DFT results

With MACE-MPA-0 (machine-learned potential), we obtain for FeLiO₆Pb₂ (space group R3) a lowest optical phonon at the zone centre (negative if imaginary) of 97.20 cm⁻¹.
With DFT (r2SCAN), we obtain for O₄SbY (space group P-1) a volume of 12.5 Å³/atom.
With DFT (r2SCAN), we obtain for TiSi2O6 (space group Pbca) an electron mass (along c) of 7.6 m_e and an electron mass (along a) of 11 m_e.
With r2SCAN with HSE06 band edges, we obtain for a Liᵢ center in alpha-cristobalite GeO₂ (in the growth limit that most favours this defect) (remark: further charges may be stable) a formation energy with Fermi level at valence band top (charge +1) of -3.47 eV.
Calculations on tetragonal zircon BiO₄V ([001] axis strained uniaxially by +1.5%) with HSEsol yield a calculated band gap of 3.77 eV.
With DFT (r2SCAN), we obtain for Co₀.₆₄Ta₀.₁B₀.₂₆ glass (remark: a learned potential made the glass) a harmonic heat capacity (500 K) of 0.396 J/(g K) and a harmonic heat capacity (600 K) of 0.405 J/(g K).
With DFT (r2SCAN), we obtain for CrRhTa₂ (space group P4/mmm) an elastic constant (C11) of 339 GPa, an elastic constant (C12) of 198 GPa, an elastic constant (C13) of 195 GPa, an elastic constant (C33) of 363 GPa, an elastic constant (C44) of 77.7 GPa and an elastic constant (C66) of 68.9 GPa.
With DFT (r2SCAN), we obtain for Ir₃YZn₂ (space group P6/mmm) an electrons per atom (filled shells, Y 4d) of 2.1, a band centre from the Fermi level (filled shells, Y 4d) of -2.89 eV, an electrons per atom (filled shells, Ir 5d) of 8.2, a band centre from the Fermi level (filled shells, Ir 5d) of -2.66 eV, an electrons per atom (filled shells, Zn 3d) of 9.9 and a band centre from the Fermi level (filled shells, Zn 3d) of -7.36 eV.
With PET-OMat-S (machine-learned potential), we obtain for C₃Sn₇ (space group Imm2) a volume of 23.4 Å³/atom.
Calculations on B₆LaNi₁₂ (space group Cmc2₁) with MS2 yield a formation energy of -0.29 eV/atom.
With DFT (r2SCAN), we obtain for a S_O center in Hf–Si–N–O glass (18.2 at.% Hf, 18.2 at.% Si, 18.2 at.% N and 45.5 at.% O) (⟨…⟩ over sites) (remark: the same calculation in HSE06 failed its lab check in oxides; a learned potential made the glass) a transition level above valence band (+2/+1) of 0.80 eV, a transition level above valence band (+1/0) of 0.16 eV, a transition level above valence band (0/-1) of 3.14 eV and a transition level above valence band (+2/0) of 0.48 eV.
Calculations on amorphous Si0.6Ca0.4O1.6 on GaN with dielectric-dependent PBE0 (remark: a learned potential made the glass) yield a calculated insulator gap of 7.885 eV.
With DFT (r2SCAN), we obtain for AlHfNb₂ (space group P2₁/m) a states at the Fermi level of 0.79 per eV per atom.
Calculations on CaYCuS3 (space group Cmcm) with DFT (r2SCAN) yield a field gradient Vzz (Ca) of -1.62 ×10²¹ V/m², a field gradient's asymmetry (Ca) of 0.76, a quadrupole coupling size (Ca) of 1.60 MHz, a highest NQR line (Ca) of 0.322 MHz, a field gradient Vzz (Y) of 2.70 ×10²¹ V/m² and a field gradient's asymmetry (Y) of 0.29.
Calculations on a Ge_Mo center in A15 AlMo₃ (space group Pm-3n) (sublattice concentration 1/24) with hybrid DFT (HSE06) yield a density of states within about 0.4 eV of the Fermi level of 0.371 states/eV per atom.
Calculations on NTi₃ (space group R-3c) with DFT (r2SCAN) yield a superconducting gap of 0.55 meV, a gap spread of 35 %, a London penetration depth of 89 nm, a coherence length of 56 nm, a Sommerfeld coefficient with phonon enhancement of 11 mJ/(K² mol of formula units) and a states of both spins at Fermi level of 0.76 per eV per atom.